{"compound": "Tb3CuSnS7", "space_group": "P63", "system": "Sb on Sn's site", "method": "r²SCAN with HSE06 band edges", "no. of unpaired electrons for defect charge +1": 0.00, "no. of unpaired electrons for defect charge 0": 1, "no. of unpaired electrons for defect charge -1": 0.00}